Computed values

Crystal	Space group	Method	Result
C7H2NBr2Cl	P2_1/m	r2SCAN+rVV10	size of the N NMR quadrupolar coupling CQ 3.89 MHz; frequency of the uppermost N NQR line 3.01 MHz; EFG tensor eigenvalue Vzz for Br 80.2 ×10²¹ V/m²; EFG asymmetry parameter η at the Br site 0.13; size of the Br NMR quadrupolar coupling CQ 599 MHz; frequency of the uppermost Br NQR line 300 MHz
Na2BiMoF8	P2/m	r2SCAN+U	size of the Bi NMR quadrupolar coupling CQ 205 MHz; frequency of the uppermost Bi NQR line 34.1 MHz; EFG tensor eigenvalue Vzz for Mo -9.05 ×10²¹ V/m²; EFG asymmetry parameter η at the Mo site 0.39; size of the Mo NMR quadrupolar coupling CQ 4.81 MHz; frequency of the uppermost Mo NQR line 1.40 MHz